First-principles data

Crystal; Space group; Method; Result
MnFeS2; P-4m2; r2SCAN+rVV10 shifted to the HSE06 gap; "calculated energy difference ΔE (absorption onset minus band gap) 0.42 eV; E_onset (direct absorption, α = 10/μm) 3.08 eV; coefficient of direct absorption for 589 nm light 0.00 per μm; ideal solar cell efficiency for a 0.5 μm thick absorber with direct absorption only 6.2 %"
Cr2SeSBr2; Pmm2; r2SCAN+rVV10 shifted to the HSE06 gap; "calculated energy difference ΔE (absorption onset minus band gap) 0.00 eV; coefficient of direct absorption for 589 nm light 17 per μm; ideal solar cell efficiency for a 0.5 μm thick absorber with direct absorption only 33.4 %"
monoclinic sodium chromium hafnium sulfide (NaCrHfS4); P2/m, #10; r2SCAN shifted to the HSE06 gap; "calculated energy difference ΔE (absorption onset minus band gap) 0.12 eV; E_onset (direct absorption, α = 10/μm) 2.64 eV; coefficient of direct absorption for 589 nm light 0.00 per μm; ideal solar cell efficiency for a 0.5 μm thick absorber with direct absorption only 16.2 %"
monoclinic CuTlIF2; P2_1/m, #11; r2SCAN shifted to the HSE06 gap; "calculated energy difference ΔE (absorption onset minus band gap) 0.31 eV; E_onset (direct absorption, α = 10/μm) 2.09 eV; coefficient of direct absorption for 589 nm light 11 per μm; ideal solar cell efficiency for a 0.5 μm thick absorber with direct absorption only 20.0 %"